First-principles data

[GGA-PBEsol] Nb4Al3 (space group I4/mmm): volume of the conventional unit cell (14 atoms) = 238.8 Å³
[GGA-PBEsol] NiZn13 (space group C2/m, No. 12): unit-cell volume = 383.5 Å³, number of atoms in the cell = 28, volume per atom = 13.70 Å³
[PET-OMAD-S (machine-learned potential)] TiNbMo2 (space group P2/m, No. 10): volume of the conventional unit cell (Z = 1) = 63.34 Å³, volume per atom = 15.83 Å³
[GGA-PBEsol] TaVCN (space group P-6): volume of the unit cell = 125.8 Å³, number of atoms in the cell = 12, volume per atom = 10.49 Å³
[EAM (force field)] Ni2Cu (space group P-3m1): volume of the conventional unit cell (Z = 4) = 136.0 Å³, volume per atom = 11.33 Å³
[DFT-LDA] In2Al2P3Sb (space group R3m, No. 160): cell volume (hexagonal axes) = 586.9 Å³, number of formula units Z = 3
[r²SCAN+D3(BJ)-ATM] rhombohedral KNbO3: cell volume (hexagonal axes) = 193.6 Å³, number of formula units Z = 3
[HSE] LaRhAl4Si2 (space group P4/mmm): unit cell volume = 144.2 Å³, number of formula units Z = 1
[PET-OMat-S (machine-learned potential)] Pt2Si3 (space group P6_3/mmc, No. 194): unit cell volume = 163.0 Å³, number of atoms in the cell = 10
[GGA-PBEsol] ordered AgMg2GaSe3.5S0.5 (space group Pm, No. 6): cell volume V = 396.8 Å³, number of atoms in the cell = 16
[GGA-PBEsol] Ag8In3Sn (space group R3m, No. 160): unit cell volume (hexagonal axes) = 700.7 Å³, number of formula units Z = 3, volume per atom = 19.46 Å³
[PET-OMat-S (machine-learned potential)] Al4P2AsSb (space group R3m, No. 160): unit cell volume (hexagonal axes) = 567.1 Å³, number of formula units Z = 3